DFT results

| crystal | symmetry | functional | remark | result |
|---|---|---|---|---|
| MgAl₂Cl₆ | No. 148 | DFT-r2SCAN | - | density 2.00 g/cm³; energy above competing phases 60 meV/atom; cohesive energy 3.57 eV/atom |
| TiNiTl | No. 189 | DFT-r2SCAN | - | density of states within about 0.2 eV of the Fermi level 0.408 states/eV per atom; spin polarisation near the Fermi level 24.38 %; largest spin moment on one atom 0.412 μB |
| MnNi₃P₂ | No. 224 | DFT-r2SCAN | - | density 6.65 g/cm³; energy above competing phases 64 meV/atom; cohesive energy 4.51 eV/atom; states at Fermi level 0.20 per eV per atom |
| Hg₆(B₃O₆)(BO₃) | No. 146 | r2SCAN with independent particles and HSE06's gap, where absorption reaches 1 per μm | by direct transitions alone, 0.16 eV above the indirect gap | photon energy at which absorption reaches 1 per μm 4.04 eV |